compound	symmetry	method	result
PtRhV$_2$	P4/mmm	GAM	cell volume V 56.09 Å³; number of atoms in the cell 4
Ca$_2$O$_{12}$Rb$_2$W$_3$	P2$_1$3	DFT (r2SCAN)	cell volume V (76 atoms) 1543 Å³
Cl$_6$LiMnW	C2	r²SCAN+U	cell volume V 424.6 Å³; number of formula units Z 2
CdLi$_2$SiTe$_4$	I-42m	DFT (PBEsol)	cell volume V (Z = 2) 475.7 Å³
In4Si3O8	C2	DFT (r2SCAN)	cell volume V (Z = 2) 510.3 Å³
B$_4$Co$_4$LaSc	P4/mmm	DFT (r2SCAN)	cell volume V 116.1 Å³; number of formula units Z 1
Sb$_2$Si$_4$Ti$_3$	Cmcm	DFT (PBE)	cell volume V 605.5 Å³; number of formula units Z 4
Cu$_3$SSeTl	C2/m	DFT (r2SCAN)	cell volume V (24 atoms) 454.4 Å³
Ba2SrGaO	P4/mmm	DFT (r2SCAN)	cell volume V 151.8 Å³; number of formula units Z 1; volume per atom 30.36 Å³
SrInBF6	P1	rVV10	cell volume V (Z = 1) 156.0 Å³
SnTe (stannous telluride)	I4/mmm	DFT (r2SCAN)	cell volume V (Z = 4) 274.1 Å³
GeN$_4$SiSn	Pm	DFT (PBE)	cell volume V (Z = 2) 186.3 Å³
YScSe2	P-3m1	DFT (PBEsol)	cell volume V 86.55 Å³; number of formula units Z 1
SrLaAg2Si2	P-3m1	DFT (r2SCAN)	cell volume V (Z = 1) 146.5 Å³
MgTi	Pm-3m	PET-OMat-S (machine-learned potential)	cell volume V (Z = 1) 37.67 Å³; volume per atom 18.83 Å³
GeOsRu$_3$Sn$_3$	P1	MACE-MPA-0 (machine-learned potential)	cell volume V (Z = 1) 133.4 Å³
Ti5Pt4NiGe5	R3m	DFT (PBEsol)	cell volume V (hexagonal axes, Z = 3) 754.6 Å³
YOBr (yttrium oxide bromide)	P4/nmm	DFT (r2SCAN)	cell volume V (Z = 2) 126.6 Å³
K$_{12}$O$_6$W	P2$_1$/c	DFT (r2SCAN)	cell volume V (Z = 2) 1305 Å³
B$_2$BaNa$_2$O$_6$Sr	Cm	vdW-DF3-opt2	cell volume V 307.6 Å³; number of formula units Z 2
Cs2KLaI6	Fm-3m	rev-vdW-DF2	cell volume V 2096 Å³; number of atoms in the cell 40
PbSe$_5$Sr$_4$	I4/mmm	DFT (PBEsol)	cell volume V 592.0 Å³; number of atoms in the cell 20
AuNb	P4/mmm	hybrid DFT (HSE06)	cell volume V (2 atoms) 34.52 Å³
wurtzite InP	P63mc	optB88-vdW	cell volume V 105.5 Å³; number of formula units Z 2
Ba2Sn3PbO6	P1	DFT (PBEsol)	cell volume V 246.6 Å³; number of formula units Z 1
NaBiS2	I41/amd	r²SCAN+rVV10	cell volume V 368.0 Å³; number of formula units Z 4
CSeTeTi$_2$	Cmcm	rev-vdW-DF2	cell volume V 424.7 Å³; number of formula units Z 4
CdK$_2$S$_3$SiTe	Cm	DFT (r2SCAN)	cell volume V (16 atoms) 459.8 Å³
Rb3LaCl6	C2/m	DFT (PBEsol)	cell volume V (Z = 2) 726.1 Å³; volume per atom 36.30 Å³
MgCuP	Pnma	PET-OMat-S (machine-learned potential)	cell volume V (Z = 4) 179.3 Å³
Zr$_{2}$Te$_{4}$SeS	Pm	r²SCAN+D3(BJ)	cell volume V (8 atoms) 216.5 Å³; volume per atom 27.06 Å³
FeIr4Si2	R-3m	OFR2	cell volume V (hexagonal axes, 21 atoms) 290.5 Å³